Calculations on Tl3AgF6 (C2/m) with r2SCAN meta-GGA yield a V$_{zz}$(Ag) of 3.16 ×10²¹ V/m² and a η$_{Q}$(Ag) of 0.39.
Calculations on CuPtRhHf (No. 47) with r2SCAN meta-GGA yield a V$_{zz}$(Rh) of -9.82 ×10²¹ V/m² and a η$_{Q}$(Rh) of 0.69.
With r2SCAN meta-GGA, we obtain for IrMgLa$_{2}$Sr (No. 123) a V$_{zz}$(Mg) of -3.85 ×10²¹ V/m², a η$_{Q}$(Mg) of 0.00, a magnitude of C$_{Q}$(Mg) of 18.5 MHz and a max. NQR freq. (Mg) of 5.55 MHz.
Calculations on CaLaMnTiO6 (Pc) with r²SCAN+U yield a V$_{zz}$(Ca) of -2.18 ×10²¹ V/m², a η$_{Q}$(Ca) of 0.51, a magnitude of C$_{Q}$(Ca) of 2.15 MHz, a max. NQR freq. (Ca) of 0.448 MHz, a V$_{zz}$(La) of -11.2 ×10²¹ V/m² and a η$_{Q}$(La) of 0.81.